First-principles data

r2SCAN+rVV10 run on Mn3Fe [Pmmm], (001) surface finished: γ_surf = 2.03 J m⁻²
HSE06 run on NbVRu2 intermetallic [P4/mmm, No. 123], (1 1 0) face, film 4.1 angstroms in thickness (remark: doubtful: it includes the strain energy of another functional's geometry) finished: γ_surf = 2.92 J m⁻²
r2SCAN+rVV10 run on (1 0 1) Cu2SiTe2Se surface [Cc, No. 9] finished: γ_surf = 0.49 J m⁻²
LDA run on HfNbAg intermetallic [P4/nmm, No. 129], (1 0 0) face, film 8.5 angstroms in thickness (remark: doubtful: it includes the strain energy of another functional's geometry) finished: γ_surf = 2.23 J m⁻²
r²SCAN run on (1 1 8) Ba2Zn3As2O2 surface [I4/mmm, No. 139] finished: γ_surf = 0.70 J m⁻²
TM run on InSeO3F [P21/m], (100) surface, 8.4 Å film (remark: doubtful: it includes the strain energy of another functional's geometry) finished: γ_surf = 0.49 J m⁻²
r2SCAN+SOC run on (1 0 0) LaYBC2 surface [I4mm, No. 107], film 11.2 angstroms in thickness (remark: doubtful: the cells may differ in a second way, such as a distortion that only some of them made, so their differences needn't come from the stated change) finished: γ_surf = 1.42 J m⁻²
r²SCAN run on cesium palladium hydride (Cs2PdH4) [P4_2/mnm, No. 136], (1 0 0) face, film 6.1 angstroms in thickness finished: γ_surf = 0.17 J m⁻²
r²SCAN run on barium scandium gold selenide (BaScAuSe3) [P2_1/m, No. 11], (0 1 0) face, film 6.1 angstroms in thickness finished: γ_surf = 0.60 J m⁻²
r²SCAN run on YPd2O4 [I41/a], (110) surface finished: γ_surf = 1.66 J m⁻²
GGA-PBEsol run on Pt4Cu3Al3 [P3m1], (11-20) surface, 8.3 Å film finished: γ_surf = 1.53 J m⁻²
r²SCAN run on strontium indium aluminum telluride (SrInAlTe4) [I222, No. 23], (1 0 0) face finished: γ_surf = 0.20 J m⁻²
r2SCAN+rVV10 run on Sc3SiTe2 [C2/m], (131) surface finished: γ_surf = 0.73 J m⁻²
r²SCAN run on (1 0 0) cubic perovskite KMgF3 surface finished: γ_surf = 0.60 J m⁻²
r²SCAN run on mercury gallium oxide (HgGa2O4) [Fd-3m, No. 227], (1 0 0) face finished: γ_surf = 0.83 J m⁻²
r²SCAN run on BaMo3O10 [P21/c], (10-1) surface, ending in 2 O over O, Mo, MoO, O, half a plane of O, Ba, O, Mo, 2 O, O, 2 O, O and Mo, pattern: 1 of 2 that end so finished: γ_surf = 0.35 J m⁻²
r²SCAN run on Nb3Ru intermetallic [P4/mmm, No. 123], (6 2 1) face finished: γ_surf = 2.69 J m⁻²
r²SCAN run on Fe4Ni intermetallic [Fmmm, No. 69], (1 1 7) face finished: γ_surf = 2.51 J m⁻²
r²SCAN run on hafnium nickel silicide (Hf2NiSi2) [P4/mbm, No. 127], (1 0 0) face, film 12.3 angstroms in thickness finished: γ_surf = 2.17 J m⁻²
r²SCAN run on titanium arsenide (Ti5As3) [Pnma, No. 62], (0 1 1) face finished: γ_surf = 1.34 J m⁻²
r²SCAN run on silver fluoride (Ag3F4) [P6_3/m, No. 176], (10-11) face, top layer AgF2, then Ag finished: γ_surf = 0.35 J m⁻²
r²SCAN run on manganese silicide (Mn3Si) [P6_3/mmc, No. 194], (30-31) face finished: γ_surf = 1.74 J m⁻²
r2SCAN+rVV10 run on (0 1 2) perovskite YGaO3 surface [Pnma, No. 62] finished: γ_surf = 1.79 J m⁻²
r2SCAN+rVV10 run on WNi4 [I4/m], (101) surface, 6.0 Å film finished: γ_surf = 3.53 J m⁻²